{"formula": "MgAgZn₄", "sg": "No. 216", "xc": "r2SCAN", "T_c using a Morel–Anderson pseudopotential μ* of 0.10 [K]": 0.34, "T_c using a Morel–Anderson pseudopotential μ* of 0.16 [K]": 0.00}